Computed values

We ran DFT-r2SCAN on trigonal CaSnTeO6 (space group P312) and found that its conduction-band density-of-states effective mass is 0.44 m₀, its effective DOS N_c (T = 300 K) is 7.3e+18 cm⁻³, its energy of the next conduction band above the lowest one is 3.06 eV, its effective mass of a hole (m*_h) is 5.5 m₀, its hole DOS mass m_dh is 7.9 m₀ and its valence-band effective DOS at room temperature is 5.6e+20 cm⁻³.
We ran DFT-r2SCAN on monoclinic SnAs2O4 (space group P21/c) and found that its conduction-band density-of-states effective mass is 1.7 m₀, its effective DOS N_c (T = 300 K) is 5.5e+19 cm⁻³, its energy of the next conduction band above the lowest one is 0.00 eV, its effective mass of a hole (m*_h) is 1.1 m₀, its hole DOS mass m_dh is 2.8 m₀ and its valence-band effective DOS at room temperature is 1.2e+20 cm⁻³.
When tetragonal LaMoO4 (space group P4/nbm) is calculated with r2SCAN+U, the conduction-band density-of-states effective mass is 1.2 m₀, the effective DOS N_c (T = 300 K) is 3.1e+19 cm⁻³, the gap to the next-higher conduction band in the same spin channel is 1.30 eV, the effective mass of a hole (m*_h) is 1.4 m₀, the hole DOS mass m_dh is 1.4 m₀ and the valence-band effective DOS at room temperature is 3.9e+19 cm⁻³.
When monoclinic C10H6O4 (space group P21/c) is calculated with r2SCAN+rVV10, the conduction-band density-of-states effective mass is 6.9 m₀, the effective DOS N_c (T = 300 K) is 4.5e+20 cm⁻³, the energy of the next conduction band above the lowest one is 0.00 eV, the effective mass of a hole (m*_h) is 2.4 m₀, the hole DOS mass m_dh is 8.6 m₀ and the valence-band effective DOS at room temperature is 6.3e+20 cm⁻³.
When triclinic RbWF6 (rubidium hexafluorotungstate(V)) (space group P-1) is calculated with r2SCAN+U, the conduction-band density-of-states effective mass is 8.5 m₀, the effective DOS N_c (T = 300 K) is 6.2e+20 cm⁻³, the gap to the next-higher conduction band in the same spin channel is 0.01 eV, the spin splitting between the conduction band edges is 0.48 eV, the effective mass of a hole (m*_h) is 23 m₀ and the hole DOS mass m_dh is 11 m₀.
We ran r2SCAN+rVV10 on rhombohedral AgBiP2Se6 (space group R-3) and found that its conduction-band density-of-states effective mass is 0.40 m₀, its effective DOS N_c (T = 300 K) is 6.4e+18 cm⁻³, its energy of the next conduction band above the lowest one is 0.16 eV, its effective mass of a hole (m*_h) is 1.9 m₀, its hole DOS mass m_dh is 5.4 m₀ and its valence-band effective DOS at room temperature is 3.1e+20 cm⁻³.
When tetragonal CuNiTeO6 (space group P42nm) is calculated with r2SCAN+U, the conduction-band density-of-states effective mass is 1.4 m₀, the effective DOS N_c (T = 300 K) is 3.9e+19 cm⁻³, the gap to the next-higher conduction band in the same spin channel is 0.22 eV, the effective mass of a hole (m*_h) is 3.0 m₀, the hole DOS mass m_dh is 14 m₀ and the valence-band effective DOS at room temperature is 1.3e+21 cm⁻³.
We ran r2SCAN+rVV10 on triclinic C14H28Co3N6O20P4 (space group P-1) and found that its conduction-band density-of-states effective mass is 15 m₀, its effective DOS N_c (T = 300 K) is 1.4e+21 cm⁻³, its gap to the next-higher conduction band in the same spin channel is 0.46 eV, its hole DOS mass m_dh is 19 m₀, its valence-band effective DOS at room temperature is 2.1e+21 cm⁻³ and its spacing between the uppermost valence band and the next one of like spin is 0.01 eV.
When rhombohedral AgUF6 (space group R-3) is calculated with r2SCAN+U, the conduction-band density-of-states effective mass is 3.2 m₀, the effective DOS N_c (T = 300 K) is 1.5e+20 cm⁻³, the gap to the next-higher conduction band in the same spin channel is 0.07 eV, the spin splitting between the conduction band edges is 0.16 eV, the effective mass of a hole (m*_h) is 12 m₀ and the hole DOS mass m_dh is 19 m₀.
When triclinic SrZnCo(PO4)2 (space group P-1) is calculated with r2SCAN+U, the conduction-band density-of-states effective mass is 22 m₀, the effective DOS N_c (T = 300 K) is 2.5e+21 cm⁻³, the gap to the next-higher conduction band in the same spin channel is 0.05 eV, the effective mass of a hole (m*_h) is 47 m₀, the hole DOS mass m_dh is 13 m₀ and the valence-band effective DOS at room temperature is 1.1e+21 cm⁻³.
When RbKSiOSeS (space group P-1) is calculated with r2SCAN+rVV10, the conduction-band density-of-states effective mass is 0.39 m₀, the effective DOS N_c (T = 300 K) is 6.2e+18 cm⁻³, the energy of the next conduction band above the lowest one is 0.67 eV, the effective mass of a hole (m*_h) is 3.1 m₀, the hole DOS mass m_dh is 5.5 m₀ and the valence-band effective DOS at room temperature is 3.3e+20 cm⁻³.
We ran DFT-r2SCAN on ErHPo (space group P-6m2) and found that its conduction-band density-of-states effective mass is 1.2 m₀, its effective DOS N_c (T = 300 K) is 3.4e+19 cm⁻³, its energy of the next conduction band above the lowest one is 0.00 eV, its effective mass of a hole (m*_h) is 0.26 m₀, its hole DOS mass m_dh is 0.30 m₀ and its valence-band effective DOS at room temperature is 4e+18 cm⁻³.
When monoclinic BaAg2SiTe2Se2 (space group C2) is calculated with r2SCAN+rVV10, the conduction-band density-of-states effective mass is 0.43 m₀, the effective DOS N_c (T = 300 K) is 7.1e+18 cm⁻³, the energy of the next conduction band above the lowest one is 1.52 eV, the effective mass of a hole (m*_h) is 0.32 m₀, the hole DOS mass m_dh is 0.33 m₀ and the valence-band effective DOS at room temperature is 4.8e+18 cm⁻³.
When trigonal K6TlBr8 (space group P-31m) is calculated with r2SCAN+rVV10, the conduction-band density-of-states effective mass is 11 m₀, the effective DOS N_c (T = 300 K) is 9.5e+20 cm⁻³, the gap to the next-higher conduction band in the same spin channel is 3.66 eV, the effective mass of a hole (m*_h) is 37 m₀, the hole DOS mass m_dh is 14 m₀ and the valence-band effective DOS at room temperature is 1.3e+21 cm⁻³.
We ran r2SCAN+rVV10 on cubic Cs2TlPCl6 (space group Fm-3m) and found that its conduction-band density-of-states effective mass is 1.2 m₀, its effective DOS N_c (T = 300 K) is 3.4e+19 cm⁻³, its energy of the next conduction band above the lowest one is 0.00 eV, its effective mass of a hole (m*_h) is 0.12 m₀, its hole DOS mass m_dh is 0.12 m₀ and its valence-band effective DOS at room temperature is 1e+18 cm⁻³.
When monoclinic KLiTiSe3 (space group C2/c) is calculated with r2SCAN+rVV10, the conduction-band density-of-states effective mass is 4.2 m₀, the effective DOS N_c (T = 300 K) is 2.2e+20 cm⁻³, the energy of the next conduction band above the lowest one is 0.41 eV, the effective mass of a hole (m*_h) is 0.47 m₀, the hole DOS mass m_dh is 0.49 m₀ and the valence-band effective DOS at room temperature is 8.5e+18 cm⁻³.
When orthorhombic Ca3VN3 (space group Cmcm) is calculated with DFT-r2SCAN, the conduction-band density-of-states effective mass is 1.7 m₀, the effective DOS N_c (T = 300 K) is 5.6e+19 cm⁻³, the energy of the next conduction band above the lowest one is 0.11 eV, the effective mass of a hole (m*_h) is 1.4 m₀, the hole DOS mass m_dh is 10 m₀ and the valence-band effective DOS at room temperature is 8.1e+20 cm⁻³.
We ran r2SCAN+rVV10 on tetragonal CePmO2I2 (space group P4mm) and found that its conduction-band density-of-states effective mass is 2.1 m₀, its effective DOS N_c (T = 300 K) is 7.5e+19 cm⁻³, its gap to the next-higher conduction band in the same spin channel is 0.26 eV, its spin splitting between the conduction band edges is 0.60 eV, its effective mass of a hole (m*_h) is 30 m₀ and its hole DOS mass m_dh is 11 m₀.
When Na2Ce3Br8 (space group P1) is calculated with r2SCAN+U, the conduction-band density-of-states effective mass is 13 m₀, the effective DOS N_c (T = 300 K) is 1.2e+21 cm⁻³, the gap to the next-higher conduction band in the same spin channel is 0.05 eV, the spin splitting between the conduction band edges is 0.14 eV, the effective mass of a hole (m*_h) is 2.3 m₀ and the hole DOS mass m_dh is 5.2 m₀.
We ran DFT-r2SCAN on orthorhombic Ni3V2S8 (space group Pbam) and found that its conduction-band density-of-states effective mass is 3.2 m₀, its effective DOS N_c (T = 300 K) is 1.4e+20 cm⁻³, its energy of the next conduction band above the lowest one is 0.00 eV, its effective mass of a hole (m*_h) is 2.3 m₀, its hole DOS mass m_dh is 3.7 m₀ and its valence-band effective DOS at room temperature is 1.8e+20 cm⁻³.
We ran r2SCAN+rVV10 on Ga4SbAs3 (space group P-43m) and found that its conduction-band density-of-states effective mass is 0.045 m₀, its effective DOS N_c (T = 300 K) is 2.4e+17 cm⁻³, its energy of the next conduction band above the lowest one is 1.05 eV, its effective mass of a hole (m*_h) is 0.34 m₀, its hole DOS mass m_dh is 1.1 m₀ and its valence-band effective DOS at room temperature is 3e+19 cm⁻³.
When tetragonal CdIn2Se4 (cadmium indium selenide) (space group I-42m) is calculated with r2SCAN+rVV10, the conduction-band density-of-states effective mass is 0.14 m₀, the effective DOS N_c (T = 300 K) is 1.3e+18 cm⁻³, the energy of the next conduction band above the lowest one is 1.73 eV, the effective mass of a hole (m*_h) is 0.65 m₀, the hole DOS mass m_dh is 1.7 m₀ and the valence-band effective DOS at room temperature is 5.4e+19 cm⁻³.
We ran r2SCAN+rVV10 on C4H5NO3 (space group P212121) and found that its conduction-band density-of-states effective mass is 24 m₀, its effective DOS N_c (T = 300 K) is 2.9e+21 cm⁻³, its energy of the next conduction band above the lowest one is 0.00 eV, its effective mass of a hole (m*_h) is 19 m₀, its hole DOS mass m_dh is 23 m₀ and its valence-band effective DOS at room temperature is 2.7e+21 cm⁻³.
We ran r2SCAN+rVV10 on monoclinic Na5InBr6 (space group C2/m) and found that its conduction-band density-of-states effective mass is 1.2 m₀, its effective DOS N_c (T = 300 K) is 3.4e+19 cm⁻³, its energy of the next conduction band above the lowest one is 0.66 eV, its effective mass of a hole (m*_h) is 2.6 m₀, its hole DOS mass m_dh is 5.9 m₀ and its valence-band effective DOS at room temperature is 3.6e+20 cm⁻³.